Simulation summary

formula & space group & method & remark & result \\
\hline
Mn2NiIn3 & P4/mmm & PBEsol & another spin order may be lower & magnetic moment per formula unit 6.04 μB \\
yttrium manganese iron germanide (YMnFeGe₂) & I4̄m2 & r²SCAN+rVV10 & other calculations of this phase find no net moment & total magnetic moment 5.97 μB/formula unit \\
intermetallic MnPt₂Co₉ & P3̄m1 & r2SCAN & another spin order may be lower & total spin moment 21.06 μB/formula unit \\
molybdenum telluride (MoTe₂) & R32 & r²SCAN+D4 & - & total magnetic moment 0.00 μB/formula unit \\